1. BaSrY4Cu2O10 [Pmc21]: r²SCAN+U unit cell volume 485.3 Å³, number of formula units Z 2, volume per atom 13.48 Å³
2. potassium barium antimonide KBaSb [No. 194]: PET-OMat-S (machine-learned potential) unit cell volume (Z = 2) 242.6 Å³, volume per atom 40.43 Å³
3. yttrium indium scandium oxide YIn$_2$Sc$_3$O$_6$ [No. 12]: HISS unit cell volume 372.5 Å³, number of formula units Z 2, volume per atom 15.52 Å³
4. YScB8 [P4/mbm]: r²SCAN unit cell volume (40 atoms) 390.4 Å³
5. HfTiMo2O10 [P-1]: PBEsol unit cell volume 221.5 Å³, number of atoms in the cell 14
6. C [Fmmm]: r²SCAN+rVV10 unit cell volume 70.45 Å³, number of atoms in the cell 8
7. VFe2Ni [R-3m]: r²SCAN unit cell volume (hexagonal axes) 422.3 Å³, number of atoms in the cell 36
8. NiAs-type CuSn: GAM unit cell volume 81.02 Å³, number of atoms in the cell 4
9. Nb-Cd compound NbCd [No. 51]: PBE unit cell volume 78.11 Å³, number of atoms in the cell 4
10. Lu$_3$GeSe$_2$ [No. 71]: optB88-vdW unit cell volume 276.7 Å³, number of formula units Z 2, volume per atom 23.06 Å³
11. Mg-Ga compound Mg$_2$Ga [No. 194]: PBEsol+D3 unit cell volume 117.1 Å³, number of atoms in the cell 6
12. 24R-silicon carbide [No. 160]: PBE unit cell volume (hexagonal axes, 48 atoms) 503.8 Å³
13. potassium copper zirconium selenide KCuZrSe$_3$ [No. 63]: PBE unit cell volume 598.8 Å³, number of atoms in the cell 24
14. CoNiCu [Imm2]: SevenNet-l3i5 (machine-learned potential) unit cell volume (Z = 2) 65.61 Å³
15. tantalum gallium carbide Ta$_2$GaC [No. 160]: PET-OMat-S (machine-learned potential) unit cell volume (hexagonal axes, 12 atoms) 173.1 Å³
16. Co$_4$P$_4$SeS$_3$ [No. 146]: r²SCAN unit cell volume (hexagonal axes) 486.2 Å³, number of atoms in the cell 36, volume per atom 13.51 Å³
17. Os3As2 [P-3m1]: SevenNet-0 (machine-learned potential) unit cell volume 80.21 Å³, number of atoms in the cell 5
18. strontium gold silicide SrAuSi [No. 194]: r²SCAN unit cell volume 147.1 Å³, number of formula units Z 2
19. Mn-Al compound Mn$_5$Al$_3$ [No. 229]: HSE06 unit cell volume 250.7 Å³, number of atoms in the cell 16
20. lead cadmium sulfide PbCd$_2$S$_3$ [No. 9]: PBEsol unit cell volume (24 atoms) 651.8 Å³
21. Ti$_4$CN$_3$ [No. 139]: r²SCAN unit cell volume 154.2 Å³, number of formula units Z 2
22. strontium lithium aluminum silicide Sr$_2$Li$_3$Al$_4$Si [No. 115]: MACE-MPA-0 (machine-learned potential) unit cell volume 216.5 Å³, number of atoms in the cell 10
23. CCl$_3$F [No. 62]: r²SCAN+D3(BJ)+SOC unit cell volume 449.6 Å³, number of formula units Z 4
24. TiNb3Re2B4 [Pmm2]: r²SCAN unit cell volume (Z = 1) 120.2 Å³